Compound & Space group & Theory & Result \\
\hline
GdYPBr2 & P3m1 & r²SCAN+rVV10 & field gradient Vzz (P) 0.39 ×10²¹ V/m²; field gradient's asymmetry (P) 0.06 \\
ZnIn2CrO6 & P1 & r²SCAN+U & field gradient Vzz (Zn) 4.87 ×10²¹ V/m²; field gradient's asymmetry (Zn) 0.22; quadrupole coupling size (Zn) 14.4 MHz; highest NQR line (Zn) 4.27 MHz; field gradient Vzz (Cr) -7.41 ×10²¹ V/m²; field gradient's asymmetry (Cr) 0.52 \\
ordered K0.75Na0.25Br & Cmmm & r²SCAN+rVV10 & field gradient Vzz (Na) 0.118 ×10²¹ V/m²; field gradient's asymmetry (Na) 0.20; quadrupole coupling size (Na) 0.296 MHz; highest NQR line (Na) 0.149 MHz \\
Sr2OBrCl & C2/m & r²SCAN+rVV10 & field gradient Vzz (O) -1.38 ×10²¹ V/m²; field gradient's asymmetry (O) 0.48; quadrupole coupling size (O) 0.855 MHz; highest NQR line (O) 0.246 MHz; field gradient Vzz (Br) -4.79 ×10²¹ V/m²; field gradient's asymmetry (Br) 0.91 \\
FeCo2 & P-3m1 & r2SCAN & field gradient Vzz (Fe) 0.11 ×10²¹ V/m²; field gradient's asymmetry (Fe) 0.00 \\
C12H9O3PSe & R3c & r²SCAN+rVV10 & field gradient Vzz (P) -1.36 ×10²¹ V/m²; field gradient's asymmetry (P) 0.00; field gradient Vzz (O) 13.8 ×10²¹ V/m²; field gradient's asymmetry (O) 0.09; quadrupole coupling size (O) 8.53 MHz; highest NQR line (O) 2.56 MHz \\
C8H20I4N2Pb & P21/c & r²SCAN+rVV10 & field gradient Vzz (N) 1.10 ×10²¹ V/m²; field gradient's asymmetry (N) 0.47; quadrupole coupling size (N) 0.543 MHz; highest NQR line (N) 0.471 MHz; field gradient Vzz (Pb) -8.74 ×10²¹ V/m²; field gradient's asymmetry (Pb) 0.58 \\
AgHg2InS4 (silver mercury indium sulfide) & Cm & r²SCAN+rVV10 & field gradient Vzz (Ag) 4.93 ×10²¹ V/m²; field gradient's asymmetry (Ag) 0.04; field gradient Vzz (In) -8.36 ×10²¹ V/m²; field gradient's asymmetry (In) 0.01; quadrupole coupling size (In) 156 MHz; highest NQR line (In) 26.0 MHz \\
BaTa12S16 & Cm & r2SCAN & field gradient Vzz (Ba) 12.8 ×10²¹ V/m²; field gradient's asymmetry (Ba) 0.01; quadrupole coupling size (Ba) 73.1 MHz; highest NQR line (Ba) 36.5 MHz \\
Cu2PdTe2Se & C2/m & r2SCAN & field gradient Vzz (Se) -11.5 ×10²¹ V/m²; field gradient's asymmetry (Se) 0.62 \\
CsGdHgSe3 & Cmcm & r²SCAN+rVV10 & field gradient Vzz (Cs) 5.16 ×10²¹ V/m²; field gradient's asymmetry (Cs) 0.02; quadrupole coupling size (Cs) 0.428 MHz; highest NQR line (Cs) 0.092 MHz; field gradient Vzz (Gd) 7.17 ×10²¹ V/m² \\
Ba4CaIr3O12 (barium calcium iridium oxide) & C2/m & r2SCAN & field gradient Vzz (Ca) -0.30 ×10²¹ V/m²; field gradient's asymmetry (Ca) 0.40; quadrupole coupling size (Ca) 0.299 MHz; highest NQR line (Ca) 0.063 MHz \\
Mn2Fe5AlB2 (manganese iron aluminum boride) & P4/mbm & r2SCAN & field gradient Vzz (Mn) 1.44 ×10²¹ V/m²; field gradient's asymmetry (Mn) 0.50; quadrupole coupling size (Mn) 11.5 MHz; highest NQR line (Mn) 3.31 MHz; field gradient Vzz (Al) -0.25 ×10²¹ V/m²; field gradient's asymmetry (Al) 0.00 \\
Ba-Pd-Zn compound Ba8PdZn2 & C2/m & r2SCAN & field gradient Vzz (Pd) -2.32 ×10²¹ V/m²; field gradient's asymmetry (Pd) 0.41; quadrupole coupling size (Pd) 37.0 MHz; highest NQR line (Pd) 10.8 MHz; field gradient Vzz (Zn) -1.20 ×10²¹ V/m²; field gradient's asymmetry (Zn) 0.52 \\
LiCa3SbO6 & R-3c & r2SCAN & field gradient Vzz (O) 6.22 ×10²¹ V/m²; field gradient's asymmetry (O) 0.15; quadrupole coupling size (O) 3.85 MHz; highest NQR line (O) 1.15 MHz \\
Co-Ni compound Co3Ni & Cmmm & r2SCAN & field gradient Vzz (Ni) -1.00 ×10²¹ V/m²; field gradient's asymmetry (Ni) 0.28; quadrupole coupling size (Ni) 3.93 MHz; highest NQR line (Ni) 1.99 MHz \\